Calculated properties

| Compound | Space group | Theory | Result |
|---|---|---|---|
| La2ZnIn3 | Cm | DFT-r2SCAN | volume of the unit cell (12 atoms) 325.6 Å³ |
| Ba2MgH6 | P-3m1 | DFT-r2SCAN | volume of the unit cell 126.3 Å³; number of atoms in the cell 9 |
| Th3V2N6 | I4/mmm | DFT-r2SCAN | volume of the unit cell 292.8 Å³; number of formula units Z 2 |
| CsAgPdSe2 | Imm2 | DFT-PBEsol | volume of the unit cell 281.3 Å³; number of formula units Z 2 |
| BiOF | I41md | DFT-r2SCAN | volume of the unit cell (12 atoms) 242.8 Å³ |
| BC2N | R3m | r2SCANh | volume of the unit cell (hexagonal axes) 69.36 Å³; number of formula units Z 3 |
| AlGa4 | P4/nbm | DFT-PBEsol | volume of the unit cell 182.8 Å³; number of atoms in the cell 10 |
| RhSnS | P21/c | DFT-r2SCAN | volume of the unit cell 224.9 Å³; number of atoms in the cell 12 |
| ZrMoN2 | P-6m2 | PET-MAD-S 1.6 (machine-learned potential) | volume of the unit cell 44.43 Å³; number of formula units Z 1 |
| Ga2AsBr | Pmn21 | DFT-PBEsol | volume of the unit cell (Z = 2) 223.5 Å³ |
| ZnPbSe2 | P4/mmm | HISS | volume of the unit cell 97.28 Å³; number of formula units Z 1 |
| chalcopyrite ZnSiAs2 | - | r2SCAN+rVV10 | volume of the unit cell (16 atoms) 339.7 Å³ |
| CsAgF5 | P4/nmm | r2SCAN+rVV10 | volume of the unit cell 254.9 Å³; number of formula units Z 2 |
| CoZnO2 | Cm | rigid-ion Morse (force field) | volume of the unit cell 94.60 Å³; number of formula units Z 2 |
| MgCd2Zn2Se5 | R3m | DFT-r2SCAN | volume of the unit cell (hexagonal axes) 774.5 Å³; number of formula units Z 3; volume per atom 25.82 Å³ |
| VRuCoSi3 | Pmm2 | DFT-PBEsol | volume of the unit cell 83.16 Å³; number of atoms in the cell 6; volume per atom 13.86 Å³ |
| ZrZn7 | Fm-3m | DFT-r2SCAN | volume of the unit cell (32 atoms) 508.8 Å³ |
| La2ZrS5 | Pnma | LAK | volume of the unit cell 741.1 Å³; number of formula units Z 4 |
| Li4Ca2MgSi2N6 | C2/m | DFT-r2SCAN | volume of the unit cell 320.4 Å³; number of atoms in the cell 30; volume per atom 10.68 Å³ |
| Ca7LuPd8 | Pm-3m | DFT-r2SCAN | volume of the unit cell 341.6 Å³; number of formula units Z 1 |
| MgZn3Se4 | P-43m | DFT-HSE06 | volume of the unit cell (8 atoms) 191.0 Å³ |
| ZrHfN2 | R-3m | PET-OMAD-S (machine-learned potential) | volume of the unit cell (hexagonal axes) 139.0 Å³; number of atoms in the cell 12 |
| YNiH3 | Pm-3m | DFT-r2SCAN | volume of the unit cell 43.15 Å³; number of atoms in the cell 5 |
| V3Se | Pm-3n | WC | volume of the unit cell (8 atoms) 104.5 Å³ |
| MgBeSe2 | I-42d | DFT-r2SCAN | volume of the unit cell (Z = 4) 341.4 Å³ |
| Ti3O | R-3c | HISS | volume of the unit cell (hexagonal axes) 318.6 Å³; number of formula units Z 6 |
| KGeI2Br | P4/mmm | SevenNet-0 (machine-learned potential) | volume of the unit cell 193.6 Å³; number of atoms in the cell 5 |
| Ge7Sn | P-43m | MACE-MPA-0 (machine-learned potential) | volume of the unit cell 197.5 Å³; number of formula units Z 1 |
| SrCuSb | P63/mmc | DFT-r2SCAN | volume of the unit cell (6 atoms) 156.6 Å³; volume per atom 26.10 Å³ |
| Cs2SO3 | P-3m1 | OFR2 | volume of the unit cell (Z = 2) 274.0 Å³ |
| Pb4MgSeTe4 | I4/mmm | GFN1-xTB (tight binding) | volume of the unit cell (20 atoms) 570.8 Å³; volume per atom 28.54 Å³ |
| BaZn3O4 | Ama2 | r2SCAN+rVV10 | volume of the unit cell (Z = 4) 457.0 Å³; volume per atom 14.28 Å³ |